AuInLa4 [P21/m]
functional: r²SCAN
resistivity times mean free path along worst axis: 32.0 ×10⁻¹⁶ Ω m²

Ru2CoCu [P-6m2], (11-20) surface, 5.2 Å film
functional: LDA
work function: 4.4 eV

Ge2Mg2SrZn2 [R-3m]
functional: r²SCAN
mean Bader basin volume (Sr): 21.0 Å³
mean Bader basin volume (Mg): 6.3 Å³
mean Bader basin volume (Zn): 21.3 Å³
mean Bader basin volume (Ge): 34.2 Å³

CdLa3O [Pm-3m], +2% [110] uniaxial strain, lateral dimensions fixed
functional: PET-MAD-S 1.6 (machine-learned potential)
energy relative to the unstrained cell: 3.410 meV/atom
uniaxial stress, positive in tension: 2.062 GPa

Br7Li2Pu2 [P-1]
functional: r2SCAN+rVV10 shifted to the HSE06 gap
refractive index at long wavelengths: 2.06
electronic permittivity: 4.24
refractive index at 589 nm: 1.70
birefringence at long wavelengths: 0.945
birefringence at 589 nm: 0.159
onset of direct absorption at 1 per μm: 0.70 eV

C14H8CuN8 [Cc]
functional: r2SCAN+rVV10
electrons per atom (filled shells, H 1s): 0.7
band centre from the valence band top (filled shells, H 1s): -6.13 eV

TiSi2C3 [I-4m2], +1.5% uniaxial strain along [001], other dimensions held
functional: r²SCAN
energy relative to the unstrained cell: 2.634 meV/atom
uniaxial stress, positive in tension: 5.125 GPa

BCo6GeSi [P-6], spin-unpolarized
functional: LDA
remark: doubtful: it includes the strain energy of another functional's geometry
energy relative to the ferromagnetic start: 15.55 meV per Co atom

full-Heusler AlFe2Ta [Fm-3m], recoil-free γ-ray resonance absorption by iron-57
functional: r²SCAN
isomer shift against α-iron (Fe): 0.01 mm/s
quadrupole splitting (Fe): 0.00 mm/s

ClCuK4O15V5 [P4]
functional: r2SCAN+SOC
orbital moments (spins along c, Cu): 0.087 μB
orbital moments (spins along a, Cu): 0.032 μB

Ba4Br3Sb [P2/c]
functional: r2SCAN+rVV10
resistivity times mean free path along worst axis: 38.5 ×10⁻¹⁶ Ω m²

GaMgS4Y [Imma]
functional: r²SCAN
rms displacement at 298 K (Y, a): 0.084 Å
rms displacement at 298 K (Y, b): 0.098 Å
rms displacement at 298 K (Y, c): 0.097 Å
rms displacement at 298 K (Mg, a): 0.119 Å
rms displacement at 298 K (Mg, b): 0.105 Å
rms displacement at 298 K (Mg, c): 0.109 Å

Sc6Zn2Ga [Immm]
functional: r²SCAN
formation energy: -0.3 eV per atom

CuMn5 [Cmmm]
functional: PBEsol
remark: doubtful
lowest optical phonon at the zone centre (negative if imaginary): 152.8 cm⁻¹

K2O4U [I4/mmm], point defect V_O, 4e Wyckoff site, (x, y, z) = (0, 0, 0.15)
functional: r2SCAN with HSE06 band edges
remark: further charges may be stable
unpaired electrons (charge +2): 0.00
unpaired electrons (charge +1): 1
unpaired electrons (charge 0): 2

AlCaPd4Zn2 [R-3m]
functional: r²SCAN
resistivity times mean free path along worst axis: 17.8 ×10⁻¹⁶ Ω m²

IrRh4Ti5 [P4/mmm]
functional: r²SCAN
absorption of a small sphere in water (400 to 700 nm): 10 μm²/μm³
absorption of a small sphere in water (700 to 1350 nm): 5.0 μm²/μm³

Al2CaO6Si [P21/c]
functional: HSE06
theoretical band gap: 6.3 eV

IrSnTe4 [C2/m]
functional: LDA
lowest optical phonon at the zone centre (negative if imaginary): 58.90 cm⁻¹

Cu2GaInSe4 [I-42m]
functional: r²SCAN
mean phonon frequency (Cu): 117 cm-1
mean phonon frequency (In): 121 cm-1
mean phonon frequency (Ga): 170 cm-1
mean phonon frequency (Se): 159 cm-1

Mg2Pb [Fm-3m]
functional: r2SCAN+SOC
remark: The undoped crystal's own electrons and holes change the coefficient by 10 μV/K or more up to 10²⁰ per cm³ at 300 K, up to 10²⁰ at 600 K and up to 10²⁰ at 900 K, and the second set's often at heavier doping and lower temperature too. Those values, of which some even have their sign reversed, hang on the overlap, and on giving electrons and holes the same relaxation time. r2SCAN can close a real gap. HSE06 gives these bands no gap
undoped Seebeck coefficient (300 K): -61 μV/K
undoped Seebeck coefficient (600 K): -76 μV/K
undoped Seebeck coefficient (900 K): -83 μV/K

Ag9Al2In [P4/mmm]
functional: r²SCAN
electrons per atom (filled shells, Ag 4d): 9.8
band centre from the Fermi level (filled shells, Ag 4d): -5.24 eV
electrons per atom (filled shells, In 5s): 1.4
band centre from the Fermi level (filled shells, In 5s): -6.07 eV
electrons per atom (filled shells, In 5p): 2.6
band centre from the Fermi level (filled shells, In 5p): -3.40 eV

brownmillerite-type Ca2Cr2O5
functional: r2SCAN+U
energy above hull: 157 meV/atom
density: 3.98 g/cm³

Rb3Dy2HoS6 [C2/m]
functional: r2SCAN+rVV10 shifted to the HSE06 gap
refractive index at 589 nm (perpendicular to the ab plane): 2.18
refractive index at 589 nm (along b): 2.28
refractive index at 589 nm (along a): 2.28